Calculated properties

When a neutral vacancy on the Cu sublattice (V_Cu) in Pd-Au-Cu compound Pd5Au2Cu (space group No. 139) (32-atom cell, from the pure elements) is calculated with PET-OMAD-S (machine-learned potential), the formation energy is 1.30 eV.

We ran DFT (r2SCAN) on a neutral vacancy on the Al sublattice (V_Al) in Ta4AlC3 (tantalum aluminum carbide) (space group No. 194) (Al-rich) and found that its formation energy is 1.91 eV.

When a neutral vacancy on the Co sublattice (V_Co) in Co2PdTa4Se12 (cobalt palladium tantalum selenide) (space group No. 12) (Co-rich) is calculated with r2SCAN+rVV10, the formation energy is 2.01 eV.

When a neutral vacancy on the N sublattice (V_N) (next to 2 Al, 3 In and 1 Sc) in Sc4In3AlN8 (scandium indium aluminum nitride) (space group No. 6) (32-atom cell, from the pure elements) is calculated with r2SCAN+rVV10, the formation energy is 2.76 eV.

We ran r2SCAN+rVV10 on a neutral vacancy on the S sublattice (V_S) in PbSnS3 (lead tin sulfide) (space group No. 62) (site 4c at 0.29 0.25 0.71, S-rich) and found that its formation energy is 1.72 eV.

When a neutral vacancy on the Pt sublattice (V_Pt) (site 1 of 4) in Pt-Cu compound Pt2Cu (space group No. 156) (36-atom cell, Pt-rich) is calculated with DFT (r2SCAN), the formation energy is 1.36 eV.

When a neutral vacancy on the Ta sublattice (v_Ta) in Ta2WVS8 (tantalum tungsten vanadium sulfide) (space group No. 44) (24-atom cell, from the pure elements) is calculated with DFT-LDA (remark: doubtful: it includes the strain energy of another functional's geometry), the formation energy is 5.80 eV.

When a neutral vacancy on the Y sublattice (V_Y) in F1 O4 Se1 Y1 (space group No. 12) (Y-rich) is calculated with DFT (r2SCAN), the formation energy is 17.55 eV.

We ran r2SCAN+D3(BJ)-ATM+SOC on a neutral vacancy on the Ga sublattice (V_Ga) (next to 1 Ga, 1 Ir and 7 Sc) in Sc-Ir-Ga compound Sc3IrGa3 (space group No. 12) (42-atom cell, from the pure elements) (remark: doubtful: it includes the strain energy of another functional's geometry) and found that its formation energy is 1.70 eV.

We ran SCAN+rVV10 on neutral antisite S on the Te sublattice (S_Te) (site 3 of 3) in Pb6 S1 Te5 (space group No. 2) (24-atom cell, from the pure elements) (remark: doubtful: it includes the strain energy of another functional's geometry) and found that its formation energy is -0.30 eV.

We ran DFT (r2SCAN) on a neutral O vacancy in palmierite-type Ba3Nb2O8 (space group R-3m) (site 6c at 0 0 0.32, O-rich) and found that its formation energy is 5.76 eV.

When a neutral vacancy on the Ta sublattice (V_Ta) (site 1 of 5) in HfTa7C8 (hafnium tantalum carbide) (space group No. 10) (32-atom cell, from the pure elements) is calculated with r2SCAN+SOC, the formation energy is 4.09 eV.

We ran DFT (r2SCAN) on a neutral vacancy on the O sublattice (V_O) in B6 Ba2 O13 Zn2 (space group No. 2) (site 2i at 0.47 0.87 0.42, O-rich) and found that its formation energy is 5.38 eV.

We ran DFT (r2SCAN) on a neutral O vacancy in forsterite (Mg2SiO4) (space group Pnma) (O-rich) and found that its formation energy is 6.42 eV.

We ran DFT (r2SCAN) on a neutral vacancy on the N sublattice (V_N) in potassium nitrite (space group No. 8) (N-rich) and found that its formation energy is 1.32 eV.

When a neutral In vacancy in LiIn5Se8 (space group P-42m) (In-rich) is calculated with r2SCAN+rVV10, the formation energy is 3.64 eV.

When a neutral vacancy on the Al sublattice (V_Al) (4-fold site) in Rh-Zn-Al compound RhZn2Al6 (space group No. 157) (27-atom cell, from the pure elements) is calculated with OFR2 (remark: doubtful: it includes the strain energy of another functional's geometry), the formation energy is 1.15 eV.

We ran DFT (PBEsol) on a neutral H interstitial defect (H_i) in V5GaB2 (vanadium gallium boride) (space group No. 140) (32-atom cell, from the pure elements) and found that its formation energy is -1.10 eV.

We ran DFT (r2SCAN) on a neutral O vacancy in LiPa3O8 (space group Pm-3m) (O-rich) and found that its formation energy is 5.31 eV.

When neutral antisite Te on the Sb sublattice (Te_Sb) (site 3 of 3) in As1 Sb3 Te3 (space group No. 12) (42-atom cell, from the pure elements) is calculated with DFT-LDA (remark: doubtful: it includes the strain energy of another functional's geometry), the formation energy is 0.91 eV.

When a neutral vacancy on the Se sublattice (V_Se) (site 2 of 2) in Pb5 S2 Se2 Te1 (space group No. 8) (30-atom cell, from the pure elements) is calculated with DFT (r2SCAN), the formation energy is 2.48 eV.

We ran DFT (r2SCAN) on a neutral vacancy on the K sublattice (V_K) (site 2 of 2) in Cl6 K2 Sb1 Tl1 (space group No. 146) (30-atom cell, from the pure elements) and found that its formation energy is 4.33 eV.

We ran SCAN on a neutral vacancy on the Ga sublattice (V_Ga) (next to 6 Mg and 3 Sc) in Mg-Sc-Ga compound MgScGa (space group No. 157) (27-atom cell, from the pure elements) (remark: doubtful: it includes the strain energy of another functional's geometry) and found that its formation energy is 1.99 eV.

We ran DFT (PBEsol) on neutral antisite W on the Ta sublattice (W_Ta) (site 3 of 3) in Ta-W-Mo compound Ta5WMo6 (space group No. 71) (24-atom cell, from the pure elements) and found that its formation energy is 0.18 eV.

When a neutral vacancy on the Te sublattice (V_Te) (site 2 of 6) in Mo1 Se1 Te3 Ti1 (space group No. 156) (36-atom cell, from the pure elements) is calculated with r2SCAN+rVV10 (remark: doubtful: the cell, or its vacuum, may be too small for this result), the formation energy is 0.28 eV.

When neutral antisite Hf on the Al sublattice (Hf_Al) in Al2 Hf3 In1 Ni1 Rh2 (space group No. 8) (27-atom cell, from the pure elements) is calculated with hybrid DFT (HSE06) (remark: doubtful: it includes the strain energy of another functional's geometry), the formation energy is 1.44 eV.

When a neutral Ca interstitial in CaMn2NAs (space group Cmcm) (30-atom cell, from the pure elements) is calculated with DFT-LDA (remark: doubtful: it includes the strain energy of another functional's geometry), the formation energy is 3.11 eV.

We ran DFT (r2SCAN) on a neutral vacancy on the O sublattice (V_O) in Ca2MgIrO6 (calcium magnesium iridium oxide) (space group No. 14) (O-rich) and found that its formation energy is 3.26 eV.

When a neutral vacancy on the O sublattice (V_O) in Ca3 O1 Si1 (space group No. 62) (O-rich) is calculated with DFT (r2SCAN), the formation energy is 7.32 eV.

We ran DFT (r2SCAN) on a neutral vacancy on the O sublattice (V_O) in La2ZrO5 (lanthanum zirconium oxide) (space group No. 15) (O-rich) and found that its formation energy is 6.34 eV.

When a neutral vacancy on the U sublattice (V_U) in UAuSb2 (uranium gold antimonide) (space group No. 129) (32-atom cell, from the pure elements) is calculated with DFT (PBEsol), the formation energy is 1.10 eV.

We ran r2SCAN+SOC on neutral antisite Ag on the Pd sublattice (Ag_Pd) in Sc-Pd-Ag compound ScPdAg (space group No. 63) (36-atom cell, from the pure elements) (remark: doubtful: it includes the strain energy of another functional's geometry) and found that its formation energy is 1.25 eV.